Simulation summary

r²SCAN run on Bi2O8Pd3 [C2/m] finished: Bi 6s orbital occupancy per atom = 1.8, VBM-referenced center of mass of the occupied Bi 6s partial DOS = -9.41 eV, Bi 6p orbital occupancy per atom = 1.3, VBM-referenced center of mass of the occupied Bi 6p partial DOS = -4.80 eV, Pd 4d orbital occupancy per atom = 8.1, VBM-referenced center of mass of the occupied Pd 4d partial DOS = -3.93 eV
r²SCAN run on AuCu3-type Sn3Y [Pm-3m] finished: Y 4d orbital occupancy per atom = 2.2, centre of gravity of the occupied Y 4d states with respect to the Fermi energy = -2.97 eV, Sn 5s orbital occupancy per atom = 1.5, centre of gravity of the occupied Sn 5s states with respect to the Fermi energy = -7.18 eV, Sn 5p orbital occupancy per atom = 2.5, centre of gravity of the occupied Sn 5p states with respect to the Fermi energy = -3.32 eV
r²SCAN+rVV10 run on C10H8O8Zn [C2/c] finished: Zn 3d orbital occupancy per atom = 9.9, VBM-referenced center of mass of the occupied Zn 3d partial DOS = -5.46 eV, H 1s orbital occupancy per atom = 0.5, VBM-referenced center of mass of the occupied H 1s partial DOS = -7.55 eV, C 2p orbital occupancy per atom = 2.4, VBM-referenced center of mass of the occupied C 2p partial DOS = -5.53 eV
r²SCAN+rVV10 run on AgBaSe2TeY [Cmcm] finished: Ag 4d orbital occupancy per atom = 9.8, VBM-referenced center of mass of the occupied Ag 4d partial DOS = -4.35 eV, Ba 5p orbital occupancy per atom = 6.0, VBM-referenced center of mass of the occupied Ba 5p partial DOS = -13.39 eV, Y 4d orbital occupancy per atom = 1.8, Te 5s orbital occupancy per atom = 1.8
r²SCAN+rVV10 run on C6H6ClNO2S [Cc] finished: C 2p orbital occupancy per atom = 2.8, VBM-referenced center of mass of the occupied C 2p partial DOS = -4.16 eV, H 1s orbital occupancy per atom = 0.6, VBM-referenced center of mass of the occupied H 1s partial DOS = -5.77 eV, O 2p orbital occupancy per atom = 4.8, VBM-referenced center of mass of the occupied O 2p partial DOS = -3.13 eV
r²SCAN run on CaCo3P2 [C2/m] finished: Co 3d orbital occupancy per atom = 8.0, centre of gravity of the occupied Co 3d states with respect to the Fermi energy = -2.16 eV, P 3p orbital occupancy per atom = 4.0, centre of gravity of the occupied P 3p states with respect to the Fermi energy = -4.85 eV
r²SCAN run on Mn2Sn7Y3 [Cmmm] finished: Sn 5p orbital occupancy per atom = 2.8, centre of gravity of the occupied Sn 5p states with respect to the Fermi energy = -3.06 eV
r²SCAN run on Cr6Ge6Y [Amm2] finished: Ge 4p orbital occupancy per atom = 2.9, centre of gravity of the occupied Ge 4p states with respect to the Fermi energy = -3.50 eV
r²SCAN+rVV10 run on C11H8AgN3O3S [P-1] finished: Ag 4d orbital occupancy per atom = 9.8, VBM-referenced center of mass of the occupied Ag 4d partial DOS = -1.63 eV, C 2p orbital occupancy per atom = 2.7, VBM-referenced center of mass of the occupied C 2p partial DOS = -5.24 eV, O 2p orbital occupancy per atom = 4.7, VBM-referenced center of mass of the occupied O 2p partial DOS = -3.45 eV
r²SCAN run on Al16Ru7Ti6 [Fm-3m] finished: Ti 3d orbital occupancy per atom = 2.9, centre of gravity of the occupied Ti 3d states with respect to the Fermi energy = -1.47 eV, Ru 4d orbital occupancy per atom = 7.7, centre of gravity of the occupied Ru 4d states with respect to the Fermi energy = -2.62 eV, Al 3p orbital occupancy per atom = 2.2, centre of gravity of the occupied Al 3p states with respect to the Fermi energy = -3.60 eV
r²SCAN+rVV10 run on Cs4La3USe8 [R-3m] finished: U 5f orbital occupancy per atom = 3.2, VBM-referenced center of mass of the occupied U 5f partial DOS = -0.10 eV, Se 4p orbital occupancy per atom = 4.8, VBM-referenced center of mass of the occupied Se 4p partial DOS = -3.09 eV
r²SCAN+rVV10 run on WMo3Te2Se4S2 [P3m1] finished: W 5d orbital occupancy per atom = 5.3, centre of gravity of the occupied W 5d states with respect to the Fermi energy = -2.49 eV, Mo 4d orbital occupancy per atom = 5.2, centre of gravity of the occupied Mo 4d states with respect to the Fermi energy = -3.51 eV, Te 5s orbital occupancy per atom = 1.8, centre of gravity of the occupied Te 5s states with respect to the Fermi energy = -11.44 eV